{"formula": "Na₆Te₅O", "sg": "P31m", "xc": "MACE-MPA-0 (machine-learned potential)", "unit-cell volume (Z = 1) [Å³]": 380.0, "volume per atom [Å³]": 31.66}
{"formula": "chalcopyrite MgSiP₂", "sg": "I4̄2d", "xc": "r²SCANh", "cell volume V (Z = 4) [Å³]": 332.2, "volume per atom [Å³]": 20.76}
{"formula": "Ta₄NiH₅", "sg": "Pbcm", "xc": "r2SCAN", "volume of the conventional unit cell [Å³]": 377.6, "number of atoms in the cell": 40, "volume per atom [Å³]": 9.440}
{"formula": "19H-SiC", "xc": "Tersoff (force field)", "cell volume (38 atoms) [Å³]": 372.3}
{"formula": "Ba₂BiAlS₅", "sg": "Cmc2₁", "xc": "r²SCAN+rVV10", "unit cell volume [Å³]": 954.4, "number of atoms in the cell": 36}
{"formula": "rock-salt PbTe", "sg": "Fm-3m", "xc": "HSE06", "unit cell volume (8 atoms) [Å³]": 276.9}
{"formula": "NdN", "sg": "Fm-3m", "xc": "HSE06+D3", "conventional cell volume (8 atoms) [Å³]": 131.8}
{"formula": "CaCu5", "sg": "P6/mmm", "xc": "PBEsol", "unit cell volume (6 atoms) [Å³]": 87.37}
{"formula": "cubic Laves phase LaAl2", "sg": "Fd-3m", "xc": "r2SCAN", "cell volume [Å³]": 538.1, "number of atoms in the cell": 24}
{"formula": "cubic Laves phase HoIr₂", "xc": "r2SCAN", "cell volume V (24 atoms) [Å³]": 422.9}
{"formula": "ReNiSn", "sg": "P4̄3m", "xc": "PET-OMat-S (machine-learned potential)", "unit cell volume (12 atoms) [Å³]": 205.7}
{"formula": "Cu₂InBSe₄", "sg": "Aem2", "xc": "PET-OMat-S (machine-learned potential)", "unit-cell volume [Å³]": 678.1, "number of atoms in the cell": 32}